Calculated properties

PET-OMat-S (machine-learned potential) run on tetragonal Nb1 Sb1 Zr2 (space group P4/mmm, No. 123) finished: unit cell volume (Z = 1) = 85.02 Å³
r²SCAN+D3(BJ) run on triclinic Pd2 Pt1 S4 Se1 Te1 (space group P1, No. 1) finished: unit cell volume (Z = 1) = 171.7 Å³
PBEsol run on tetragonal N4 Ta1 Ti2 Zr1 (space group I4/mmm, No. 139) finished: unit cell volume = 164.6 Å³, number of formula units Z = 2, volume per atom = 10.29 Å³
r²SCAN+rVV10 run on triclinic Sc5 Se7 (space group P-1, No. 2) finished: unit cell volume = 276.4 Å³, number of formula units Z = 1
LDA run on BaSrAgSb (space group F-43m) finished: unit cell volume = 493.1 Å³, number of atoms in the cell = 16
r2SCAN run on Sc8AsSe3S4 (space group R-3m) finished: unit cell volume (hexagonal axes, Z = 3) = 913.0 Å³, volume per atom = 19.02 Å³
PET-OMat-S (machine-learned potential) run on trigonal Bi1 O8 Si1 Sr1 V1 (space group P3, No. 143) finished: unit cell volume (Z = 1) = 169.0 Å³
SevenNet-l3i5 (machine-learned potential) run on orthorhombic Ca1 Ga2 S2 Se2 (space group Cccm, No. 66) finished: unit cell volume (Z = 4) = 683.8 Å³, volume per atom = 24.42 Å³
r²SCAN+rVV10 run on rhombohedral Ce3 Ge1 Rb3 S8 (space group R-3m, No. 166) finished: unit cell volume (hexagonal axes) = 1325 Å³, number of atoms in the cell = 45, volume per atom = 29.44 Å³
MACE-MPA-0 (machine-learned potential) run on orthorhombic Hf2 Ir1 Mn3 Ti2 (space group Pmmm, No. 47) finished: unit cell volume = 120.6 Å³, number of atoms in the cell = 8
MS-B86bl run on rhombohedral lithium nitrate (space group R32, No. 155) finished: unit cell volume (hexagonal axes, Z = 3) = 165.0 Å³
r²SCAN+D4 run on monoclinic Au1 Cl5 Ga1 (space group C2, No. 5) finished: unit cell volume (28 atoms) = 807.2 Å³
PBE run on CdZnSeTe (space group P3m1) finished: unit cell volume = 118.7 Å³, number of formula units Z = 1
LDA run on Sc3In2Ga3 (space group P-6m2) finished: unit cell volume = 157.9 Å³, number of formula units Z = 1, volume per atom = 19.73 Å³
r2SCAN run on monoclinic Al1 Mn9 Nb3 Sc2 (space group C2, No. 5) finished: unit cell volume (60 atoms) = 931.8 Å³
HSE06 run on tetragonal Ba1 S5 Sr4 (space group I4/m, No. 87) finished: unit cell volume = 572.8 Å³, number of atoms in the cell = 20, volume per atom = 28.64 Å³
HSE06 run on tetragonal Cs1 Hg1 Li1 Se2 (space group I-4m2, No. 119) finished: unit cell volume (10 atoms) = 290.0 Å³, volume per atom = 29.00 Å³
HSEsol run on EuGe2-type barium disilicide finished: unit cell volume (3 atoms) = 74.15 Å³
r2SCAN run on triclinic Hf2 Lu1 O8 Ta1 (space group P1, No. 1) finished: unit cell volume (Z = 1) = 142.2 Å³, volume per atom = 11.85 Å³
PBE+D3(BJ) run on Mo4S3Se4Te (space group Cm) finished: unit cell volume = 464.5 Å³, number of formula units Z = 2
rev-vdW-DF2 run on orthorhombic copper metasilicate (space group Pmma, No. 51) (remark: not the ground state) finished: unit cell volume (Z = 2) = 116.2 Å³
PBE run on hexagonal Ba1 Cr2 Zn9 (space group P6/mmm, No. 191) finished: unit cell volume (12 atoms) = 216.8 Å³
SG4 run on hexagonal Ga1 Ni1 Sc1 (space group P6_3/mmc, No. 194) finished: unit cell volume (Z = 2) = 91.66 Å³
r²SCAN+rVV10 run on trigonal Au1 Bi1 In2 (space group P-3m1, No. 164) finished: unit cell volume = 628.6 Å³, number of formula units Z = 6
PBE+D3(BJ) run on ilmenite-type calcium stannate finished: unit cell volume (hexagonal axes, Z = 6) = 410.6 Å³, volume per atom = 13.69 Å³
HSE06 run on trigonal Co1 Ni3 Sn2 (space group P-3m1, No. 164) finished: unit cell volume (Z = 1) = 80.25 Å³
GFN1-xTB (tight binding) run on Sn6SiC (space group P3m1) finished: unit cell volume (Z = 1) = 211.1 Å³
r²SCAN+rVV10 run on rhombohedral Ca2 I1 P1 (space group R-3m, No. 166) finished: unit cell volume (hexagonal axes, 12 atoms) = 350.6 Å³, volume per atom = 29.22 Å³
PET-OMat-S+D3(BJ) (machine-learned potential) run on InGaSeTe (space group Cm) finished: unit cell volume (16 atoms) = 485.5 Å³
r²SCAN+rVV10 run on graphite (C) (space group P63/mmc) finished: unit cell volume = 34.88 Å³, number of atoms in the cell = 4
r2SCAN run on monoclinic Ba3 P4 Sb2 (space group Cc, No. 9) finished: unit cell volume (Z = 4) = 1120 Å³, volume per atom = 31.10 Å³
GFN1-xTB (tight binding) run on trigonal Al1 Ga1 In1 P3 (space group P3m1, No. 156) finished: unit cell volume = 138.6 Å³, number of formula units Z = 1, volume per atom = 23.11 Å³